Computed values

crystal & space group & theory & bulk modulus [GPa] \\
\hline
Gd2PdPt3Ge4 & P-4m2 & r²SCAN & 140 \\